Q: What does r2SCAN meta-GGA give for Sc3ZrNi4 (space group R-3m)?
A: The mean imaginary part of the interband dielectric function from 800 to 2500 nm is 16.

Task: estimate the r2SCAN meta-GGA result for Zr2Cu on 3C-SiC(001).
Answer: specific interfacial energy 1.17 J m-2